[r²SCAN+U] CaLa₃Ti₄O₁₂ (Pm): E_above_hull = 4 meV atom⁻¹, ρ = 5.70 g/cm^3
[r²SCAN+U shifted to the HSE06 gap] KMnP₄O₁₂ (C2/m): direct-transition absorption onset at α = 1 × 10⁴ cm⁻¹ = 3.97 eV, calculated offset of the absorption onset above the band gap = 0.35 eV, direct-transition absorption onset at α = 10 × 10⁴ cm⁻¹ = 5.53 eV, direct contribution to the absorption coefficient at 589 nm = 0.00 per μm, ideal solar conversion efficiency of a 0.5 micron thick PV cell without phonon-assisted absorption = 0.1 %
[perturbation theory (r²SCAN)] Pb₇Bi₄Se₁₃ (C2/m): optical dielectric constant (AMSET input) = 16.1
[DFT-r2SCAN] Rh2Pt (P-3m1): V/N = 14 Å³ per atom
[BEEF-vdW] Mo₂SbTe₃ (P3̄m1): near-Fermi-level density of states (DOS, window half-width ≈ 0.4 eV) = 0.790 states/eV per atom
[r²SCAN with HSE06 band edges] KNaNdTaO₅ (P4/nmm), Na-on-K antisite: zero-phonon line for electron capture in charge state +1 = 3.98 eV, reorganization energy for electron capture by the q = +1 defect = 1.75 eV, average phonon energy for electron capture in charge state +1 = 48 meV, Huang–Rhys factor (lower bound) for electron capture in the +1 charge state = 36.2, classical electron capture barrier ΔEb (initial charge +1) = 0.71 eV, Eem (radiative e⁻ capture, initial charge +1) = 2.23 eV
[DFT-r2SCAN] Ni₈PdS₈ (Fm3̄m): Ni 3d projected DOS at the Fermi level (states/eV per Ni atom) = 1.11, Pd 4d projected DOS at the Fermi level (states/eV per Pd atom) = 0.61, S 3p projected DOS at the Fermi level (states/eV per S atom) = 0.63
[vdW-DF-cx] orthorhombic CoP: net magnetization = 0.0 μB per atom
[DFT-r2SCAN] Ca6Pd3Pt (P21/m): DOS(EF) (with SOC) = 0.41 per eV per atom
[DFT-PBEsol] Ga₃BSb₄ (R3m): V/N = 26 Å³ per atom
[DFT-PBEsol] In₃GaP₃As (Pm), biaxially strained by -2.25% in the (001) plane: lowest q = 0 optical phonon frequency ν_opt (minus sign if imaginary) = 50.04 cm^-1
[DFT-r2SCAN] Be₂AlO₂N (R3m): V/N = 7 Å³ per atom
[r²SCAN+rVV10] Nb₂Sn₂Te₃S₃Se₂ (Cm): calculated band gap Eg = 0.0 eV
[r²SCAN+rVV10] C₁₁H₁₀N₂O (Cc): effective mass of holes at 27° to the ab-plane normal = 7.0 m_e, effective mass of holes in the b direction = 7.2 m_e, hole effective mass mh* at 7° to the [101̄] axis = 14 m_e
[r²SCAN with HSE06's shift] a-La₁₄.₇Al₁₁.₇Hf₁₁.₃O₆₂.₃ (remark: a learned potential made the glass): calculated band gap energy by the Tauc method = 5.632 eV, refractive index at 633 nm = 1.962
[a dielectric-dependent hybrid+SOC] β-Al0.75In0.25GaO3/β-Ga2O3 on β-Al0.25In0.25Ga1.5O3(001): CBO (β-Ga₂O₃ − β-Al₀.₇₅In₀.₂₅GaO₃) = -0.439 eV, calculated Eg(β-Al₀.₇₅In₀.₂₅GaO₃) = 5.37 eV, calculated Eg(β-Ga₂O₃) = 4.90 eV
[DFT-HSE06] Tm2O2(CN2) (P-3m1), electrons: S at carrier concentration 1e+18 cm⁻³ and T = 600 K = -542 μV K⁻¹, S at carrier concentration 1e+19 cm⁻³ and T = 600 K = -345 μV K⁻¹, S at carrier concentration 1e+20 cm⁻³ and T = 600 K = -164 μV K⁻¹, S at carrier concentration 1e+21 cm⁻³ and T = 600 K = -46 μV K⁻¹
[HISS] GdB₂, film with its surfaces parallel to the (112̄0) planes, approx. thickness 8 Å, Sc instead of the outermost Gd: near-Fermi-level density of states (DOS, window half-width ≈ 0.2 eV) = 0.228 states/eV per atom, spin polarization near the Fermi level = -34.49 %, maximum local spin moment = 7.123 μ_B
[DFT-r2SCAN] ErRu₂P₂ (I4/mmm) (remark: metallic, and in good metals electrons carry most of the heat): K/μ = 1.68, longitudinal wave speed cL = 5.95 km s⁻¹, speed of sound (transverse waves) = 3.43 km s⁻¹, vm = 3.81 km s⁻¹, θ_Debye = 457 K, minimal lattice thermal conductivity (k_min) = 1.2 W/(m K)
[DFT-r2SCAN] KFeRhSe₃ (P1̄): calculated band gap Eg = 0.4 eV
[r²SCAN+rVV10] a-Sn₂₂.₂Zn₁₆.₇O₆₁.₁ (remark: a learned potential made the glass): minimum thermal conductivity κ_min at 300 K from the Cahill model = 0.99 W/(m K), Cahill–Pohl κ_min in the high-temperature limit = 1.1 W/(m K), longitudinal sound velocity = 5.42 km s⁻¹, vT = 2.68 km s⁻¹
[r²SCAN+SOC] In₂GeS₄ (C2/m) (remark: The undoped crystal's own electrons and holes change the coefficient by 10 μV/K or more up to 10¹⁹ per cm³ at 900 K, and the second set's often at heavier doping and lower temperature too. Those values hang on the gap, and on giving electrons and holes the same relaxation time. r2SCAN usually makes a gap too narrow. HSE06 gives these bands a gap of 1.15 eV): intrinsic thermopower at 600 K with a scattering rate proportional to the density of states = -426 μV K⁻¹, intrinsic thermopower at 900 K with a scattering rate proportional to the density of states = -266 μV K⁻¹
[r²SCAN+rVV10] Sc₀.₅Pb₀.₅S (Fm3̄m), random substitutional alloy (remark: The cell didn't keep the structure that is given, since its atoms moved up to 1.8 Å from their sites and it was strained by 10%, so its values are those of a distorted form): energy of mixing = 45.6 meV atom⁻¹, interaction parameter of mixing Ω_mix = 0.365 eV per shared site, ρ = 5.45 g/cm^3, volume expansion relative to Vegard's rule = 14.1 %
[DFT-r2SCAN] Mg₆NbGa₁₂ (R3̄): size of the Nb NMR quadrupolar coupling CQ = 15.6 MHz, highest zero-field quadrupole resonance frequency of the Nb nuclei = 2.60 MHz
[r²SCAN+rVV10] ikunolite (Bi₄S₃): phonon band centre = 117 cm^-1, TD derived from the average phonon frequency = 225 K, largest phonon band gap = 0 cm^-1, zero-point energy (ZPE) = 21.8 meV atom⁻¹, cv at 298 K = 0.181 J/g·K
[DFT-r2SCAN] Li₂B₆O₉F₂ (Cc): highest polar longitudinal optical phonon frequency = 1576 cm^-1
[PET-OMat-S (machine-learned potential)] LaY₂Co₂B₂N₃ (I4/mmm): formation energy = -1.1 eV/atom
[r²SCAN+rVV10] Sr8P5I (I-4): mean Sr Bader volume = 20.2 Å3, mean P Bader volume = 40.7 Å3, mean I Bader volume = 43.7 Å3
[DFT-r2SCAN] Y5AlS4 (I4/m): ρ(300 K) for 8 nm × 8 nm wire (r2SCAN, SOC-corrected where applicable) = 38.8 μΩ cm, Drude relaxation time at 300 K (r2SCAN, with any spin-orbit correction) = 12.9 fs, phonon-limited resistivity at 77 K from the Ziman formula (r2SCAN, including any spin-orbit correction) = 3.76 μΩ cm, plasma energy ħω_p calculated with r2SCAN, including any SOC shift = 3.72 eV, d ln ρe-ph/dT at T = 300 K (r2SCAN, SOC-corrected where applicable) = 0.374 % per K, resistivity anisotropy ρ_max/ρ_min (r2SCAN, with any spin-orbit correction) = 1.38
[DFT-r2SCAN] Hf₃NbZn₂ (P4/mmm): small-sphere absorption in water over the 400–700 nm range = 13 μm²/μm³, small-sphere absorption in water over the 700–1350 nm range = 6.0 μm²/μm³
[DFT-PBEsol] Cs6Li9SBr14 (Cm): calculated maximum gap around the Fermi energy = 2.827 eV, calculated E_LUMO − E_HOMO = 0.924 eV
[DFT-r2SCAN] PbSi₈C (R3m) (remark: doubtful): near-Fermi-level density of states (DOS, window half-width ≈ 0.2 eV) = 0.105 states/eV per atom